Computed values

DFT-r2SCAN run on intermetallic La8In2Al [C2/m] finished: energy above the convex hull = 44 meV/atom, cohesive energy E_c = 3.95 eV/atom, N(E_F) = 0.95 per eV per atom, bare electronic specific heat coefficient γ = 24.6 mJ/(mol K²), calculated density = 6.23 g/cm3
DFT-r2SCAN run on BaMgZnSi2 [I-4m2] finished: energy above the convex hull = 15 meV/atom, cohesive energy E_c = 3.28 eV/atom, N(E_F) = 0.14 per eV per atom, bare electronic specific heat coefficient γ = 1.60 mJ/(mol K²), calculated density = 4.27 g/cm3
DFT-r2SCAN run on PdCuAl [Cmcm] finished: energy above the convex hull = 42 meV/atom, cohesive energy E_c = 4.44 eV/atom, N(E_F) = 0.22 per eV per atom, bare electronic specific heat coefficient γ = 1.56 mJ/(mol K²), calculated density = 8.19 g/cm3
DFT-r2SCAN run on LaScGa [P4/nmm] finished: energy above the convex hull = 0.0 meV/atom, cohesive energy E_c = 4.14 eV/atom, N(E_F) = 0.36 per eV per atom, bare electronic specific heat coefficient γ = 2.52 mJ/(mol K²), calculated density = 5.24 g/cm3
DFT-r2SCAN run on intermetallic Sr2Rh2Sn3 [C2/m] finished: energy above the convex hull = 69 meV/atom, cohesive energy E_c = 4.11 eV/atom, N(E_F) = 0.47 per eV per atom, bare electronic specific heat coefficient γ = 7.77 mJ/(mol K²), calculated density = 7.13 g/cm3, spin-orbit-corrected formation energy per atom = -0.641 eV/atom
DFT-r2SCAN run on orthorhombic LaTiO3 finished: energy above the convex hull = 0.0 meV/atom, cohesive energy E_c = 6.95 eV/atom, N(E_F) = 0.09 per eV per atom, bare electronic specific heat coefficient γ = 1.10 mJ/(mol K²), calculated density = 6.27 g/cm3
DFT-r2SCAN run on intermetallic LaNiRh2 [R-3m] finished: energy above the convex hull = 35 meV/atom, cohesive energy E_c = 5.38 eV/atom, N(E_F) = 0.64 per eV per atom, bare electronic specific heat coefficient γ = 6.00 mJ/(mol K²), calculated density = 9.82 g/cm3
DFT-r2SCAN run on Fe5Rh3 [Cmmm] finished: energy above the convex hull = 0.0 meV/atom, cohesive energy E_c = 5.17 eV/atom, N(E_F) = 0.28 per eV per atom, bare electronic specific heat coefficient γ = 5.20 mJ/(mol K²), calculated density = 9.37 g/cm3
DFT-r2SCAN run on intermetallic ScPd3Ga [Cmcm] finished: energy above the convex hull = 53 meV/atom, cohesive energy E_c = 4.63 eV/atom, N(E_F) = 0.43 per eV per atom, bare electronic specific heat coefficient γ = 5.10 mJ/(mol K²), calculated density = 9.19 g/cm3
DFT-r2SCAN run on intermetallic Cu2Au7 [P-62m] finished: energy above the convex hull = 45 meV/atom, cohesive energy E_c = 3.51 eV/atom, N(E_F) = 0.26 per eV per atom, bare electronic specific heat coefficient γ = 5.58 mJ/(mol K²), calculated density = 16.91 g/cm3, spin-orbit-corrected formation energy per atom = 0.008 eV/atom
DFT-r2SCAN run on intermetallic Sc4CoRh [C2/c] finished: energy above the convex hull = 51 meV/atom, cohesive energy E_c = 4.80 eV/atom, N(E_F) = 0.63 per eV per atom, bare electronic specific heat coefficient γ = 8.94 mJ/(mol K²), calculated density = 4.82 g/cm3
DFT-r2SCAN run on Ni3Co2Te8 [C2/m] finished: energy above the convex hull = 98 meV/atom, cohesive energy E_c = 3.31 eV/atom, N(E_F) = 0.53 per eV per atom, bare electronic specific heat coefficient γ = 16.4 mJ/(mol K²), calculated density = 7.24 g/cm3, spin-orbit-corrected formation energy per atom = -0.109 eV/atom
r2SCAN+rVV10 run on Sr3Ni [Cmcm] finished: energy above the convex hull = 108 meV/atom, cohesive energy E_c = 2.59 eV/atom, N(E_F) = 0.51 per eV per atom, bare electronic specific heat coefficient γ = 4.84 mJ/(mol K²), calculated density = 3.55 g/cm3
DFT-r2SCAN run on intermetallic TiMnRhSn [F-43m] finished: energy above the convex hull = 86 meV/atom, cohesive energy E_c = 4.60 eV/atom, N(E_F) = 0.65 per eV per atom, bare electronic specific heat coefficient γ = 6.16 mJ/(mol K²), calculated density = 8.54 g/cm3, spin-orbit-corrected formation energy per atom = -0.449 eV/atom
DFT-r2SCAN run on intermetallic Y5NiAg4 [P4/mmm] finished: energy above the convex hull = 21 meV/atom, cohesive energy E_c = 3.99 eV/atom, N(E_F) = 0.63 per eV per atom, bare electronic specific heat coefficient γ = 14.8 mJ/(mol K²), calculated density = 6.79 g/cm3
r2SCAN+rVV10 run on Y4SbAsTe2 [P2/m] finished: energy above the convex hull = 18 meV/atom, cohesive energy E_c = 5.17 eV/atom, N(E_F) = 0.40 per eV per atom, bare electronic specific heat coefficient γ = 7.52 mJ/(mol K²), calculated density = 5.98 g/cm3, spin-orbit-corrected formation energy per atom = -1.635 eV/atom
DFT-r2SCAN run on DyRh3Si2 [P6/mmm] finished: energy above the convex hull = 52 meV/atom, N(E_F) = 0.24 per eV per atom, bare electronic specific heat coefficient γ = 3.42 mJ/(mol K²), calculated density = 9.23 g/cm3
DFT-r2SCAN run on La3Au2Zn4 [C2/m] finished: energy above the convex hull = 13 meV/atom, cohesive energy E_c = 3.33 eV/atom, N(E_F) = 0.71 per eV per atom, bare electronic specific heat coefficient γ = 15.12 mJ/(mol K²), calculated density = 8.57 g/cm3, spin-orbit-corrected formation energy per atom = -0.621 eV/atom
DFT-r2SCAN run on intermetallic MoRh2 [Pnma] finished: energy above the convex hull = 0.0 meV/atom, cohesive energy E_c = 5.76 eV/atom, N(E_F) = 0.62 per eV per atom, bare electronic specific heat coefficient γ = 4.38 mJ/(mol K²), calculated density = 11.76 g/cm3
DFT-r2SCAN run on gold antimonide Au5Sb3 [P4/mmm] finished: energy above the convex hull = 87 meV/atom, cohesive energy E_c = 3.04 eV/atom, N(E_F) = 0.35 per eV per atom, bare electronic specific heat coefficient γ = 6.64 mJ/(mol K²), calculated density = 12.67 g/cm3, spin-orbit-corrected formation energy per atom = 0.062 eV/atom
DFT-r2SCAN run on spinel CuCo2S4 finished: energy above the convex hull = 0.0 meV/atom, cohesive energy E_c = 4.11 eV/atom, N(E_F) = 0.58 per eV per atom, bare electronic specific heat coefficient γ = 9.52 mJ/(mol K²), calculated density = 4.91 g/cm3 [expt.: density = 4.65 g/cm³ (carrollite (spinel))]
DFT-r2SCAN run on zirconium aluminum silicide Zr2Al5Si [Pbam] finished: energy above the convex hull = 93 meV/atom, cohesive energy E_c = 4.68 eV/atom, N(E_F) = 0.51 per eV per atom, bare electronic specific heat coefficient γ = 9.52 mJ/(mol K²), calculated density = 4.27 g/cm3
DFT-r2SCAN run on intermetallic Mg14CoZn [Amm2] finished: energy above the convex hull = 76 meV/atom, cohesive energy E_c = 1.82 eV/atom, N(E_F) = 0.33 per eV per atom, bare electronic specific heat coefficient γ = 12.5 mJ/(mol K²), calculated density = 2.31 g/cm3
DFT-r2SCAN run on intermetallic Sr2Pt2Zn [C2/c] finished: energy above the convex hull = 0.0 meV/atom, cohesive energy E_c = 4.13 eV/atom, N(E_F) = 0.34 per eV per atom, bare electronic specific heat coefficient γ = 4.00 mJ/(mol K²), calculated density = 8.90 g/cm3, spin-orbit-corrected formation energy per atom = -0.809 eV/atom